Q: What does r2SCAN give for Sc2Rh4GaGe (space group P4/mmm) (remark: elastically unstable)?
A: The elastic constant C11 is 279 GPa, the elastic constant C12 is 108 GPa, the elastic constant C13 is 157 GPa, the elastic constant C33 is 244 GPa, the elastic constant C44 is 81.4 GPa and the elastic constant C66 is -20.6 GPa.

Q: What does r2SCAN+rVV10 give for C14H12CdN8S2 (space group C2/c)?
A: The elastic constant C11 is 20.4 GPa, the elastic constant C12 is 15.1 GPa, the elastic constant C13 is 13.1 GPa, the elastic constant C22 is 20.9 GPa, the elastic constant C23 is 15.4 GPa and the elastic constant C33 is 22.6 GPa.

Q: What does r2SCAN+rVV10 give for La3AsS6 (space group Cmc21)?
A: The elastic constant C44 is 15.5 GPa, the elastic constant C55 is 11.0 GPa and the elastic constant C66 is 21.6 GPa.

Q: What does r2SCAN+rVV10 give for Sn3SbTe4 (space group I4/mmm)?
A: The elastic constant C11 is 112 GPa, the elastic constant C12 is 16.3 GPa, the elastic constant C13 is 12.8 GPa, the elastic constant C33 is 123 GPa, the elastic constant C44 is 4.7 GPa and the elastic constant C66 is 5.3 GPa.

Q: What does r2SCAN give for NbP4O12 (space group C2/c)?
A: The elastic constant C11 is 126 GPa, the elastic constant C12 is 6.9 GPa, the elastic constant C13 is 16.9 GPa, the elastic constant C22 is 75.2 GPa, the elastic constant C23 is 18.8 GPa and the elastic constant C33 is 36.3 GPa.

Q: What does r2SCAN give for Mg3Pd3Al (space group R-3m)?
A: The elastic constant C11 is 159 GPa, the elastic constant C12 is 81.1 GPa, the elastic constant C13 is 62.8 GPa, the elastic constant C33 is 148 GPa, the elastic constant C44 is 26.2 GPa and the elastic constant C14 is 16.1 GPa.

Task: estimate the r2SCAN result for DyFeGe2 (space group P21/m).
Answer: elastic constant C11 164 GPa, elastic constant C12 64.6 GPa, elastic constant C13 61.4 GPa, elastic constant C22 152 GPa, elastic constant C23 68.7 GPa and elastic constant C33 159 GPa

Q: What does r2SCAN give for Hf2AuGa3 (space group Cm)?
A: The elastic constant C46 is -3.8 GPa.

Task: estimate the r2SCAN result for LaNbGe (space group P4/nmm).
Answer: elastic constant C11 125 GPa, elastic constant C12 88.1 GPa, elastic constant C13 37.7 GPa, elastic constant C33 103 GPa, elastic constant C44 46.2 GPa and elastic constant C66 58.6 GPa

Task: estimate the r2SCAN+rVV10 result for Y4PtAuSe2 (space group P2/m).
Answer: elastic constant C11 128 GPa, elastic constant C12 47.2 GPa, elastic constant C13 63.7 GPa, elastic constant C22 129 GPa, elastic constant C23 63.7 GPa and elastic constant C33 126 GPa

Q: What does r2SCAN give for Rh5IrAl6 (space group Cmmm)?
A: The elastic constant C44 is 125 GPa, the elastic constant C55 is 125 GPa and the elastic constant C66 is 96.0 GPa.

Q: What does r2SCAN and HSE06 give for SrCaCuO3 (space group Imm2)?
A: The elastic constant C44 is 90.7 GPa, the elastic constant C55 is 45.1 GPa and the elastic constant C66 is 48.6 GPa.

Q: What does r2SCAN+rVV10 give for Sr3Te2S (space group P-3m1)?
A: The elastic constant C11 is 73.2 GPa, the elastic constant C12 is 21.8 GPa, the elastic constant C13 is 28.7 GPa, the elastic constant C33 is 66.6 GPa, the elastic constant C44 is 35.2 GPa and the elastic constant C14 is 10.1 GPa.

Q: What does r2SCAN give for Ca2Zn5Ga3 (space group Ibam)?
A: The elastic constant C11 is 106 GPa, the elastic constant C12 is 53.2 GPa, the elastic constant C13 is 52.4 GPa, the elastic constant C22 is 99.6 GPa, the elastic constant C23 is 39.2 GPa and the elastic constant C33 is 99.4 GPa.

Q: What does r2SCAN give for Sr2InGa (space group P21/m)?
A: The elastic constant C44 is 31.2 GPa, the elastic constant C55 is 16.6 GPa, the elastic constant C66 is 28.7 GPa, the elastic constant C15 is 1.5 GPa, the elastic constant C25 is -2.1 GPa and the elastic constant C35 is 4.4 GPa.

Q: What does r2SCAN+U give for LiVO2 (space group C2/m)?
A: The elastic constant C11 is 266 GPa, the elastic constant C12 is 67.1 GPa, the elastic constant C13 is 57.2 GPa, the elastic constant C22 is 347 GPa, the elastic constant C23 is 46.2 GPa and the elastic constant C33 is 229 GPa.

Q: What does r2SCAN give for ScIrGe (space group Pnma)?
A: The elastic constant C11 is 238 GPa, the elastic constant C12 is 82.6 GPa, the elastic constant C13 is 125 GPa, the elastic constant C22 is 269 GPa, the elastic constant C23 is 160 GPa and the elastic constant C33 is 281 GPa.

Task: estimate the r2SCAN+rVV10 result for CsLiPuCl6 (space group P-31c).
Answer: elastic constant C11 25.0 GPa, elastic constant C12 11.6 GPa, elastic constant C13 11.4 GPa, elastic constant C33 18.3 GPa, elastic constant C44 7.1 GPa and elastic constant C15 3.8 GPa

Task: estimate the r2SCAN+rVV10 result for La2InSe (space group Cmcm).
Answer: elastic constant C44 21.6 GPa, elastic constant C55 61.8 GPa and elastic constant C66 22.5 GPa

Q: What does r2SCAN give for CrP2O8 (space group C2/c)?
A: The elastic constant C11 is 172 GPa, the elastic constant C12 is 9.2 GPa, the elastic constant C13 is 38.1 GPa, the elastic constant C22 is 98.5 GPa, the elastic constant C23 is -27.1 GPa and the elastic constant C33 is 90.3 GPa.

Q: What does r2SCAN give for Sc4Mg5Ni2 (space group P2/m)?
A: The elastic constant C44 is 24.3 GPa, the elastic constant C55 is 22.9 GPa, the elastic constant C66 is 8.7 GPa, the elastic constant C15 is -3.6 GPa, the elastic constant C25 is 8.3 GPa and the elastic constant C35 is 7.8 GPa.

Task: estimate the r2SCAN result for Hf3Pt2AuZn3 (space group P-62m).
Answer: elastic constant C11 249 GPa, elastic constant C12 122 GPa, elastic constant C13 138 GPa, elastic constant C33 170 GPa and elastic constant C44 83.5 GPa

Q: What does r2SCAN+U give for La3MoO6 (space group R-3)?
A: The elastic constant C11 is 216 GPa, the elastic constant C12 is 105 GPa, the elastic constant C13 is 108 GPa, the elastic constant C33 is 117 GPa, the elastic constant C44 is 39.3 GPa and the elastic constant C14 is -0.7 GPa.

Task: estimate the r2SCAN+rVV10 result for C12H12FNO3 (space group P-1).
Answer: elastic constant C44 13.4 GPa, elastic constant C55 10.3 GPa, elastic constant C66 5.5 GPa, elastic constant C14 4.0 GPa, elastic constant C15 -2.2 GPa and elastic constant C16 -2.0 GPa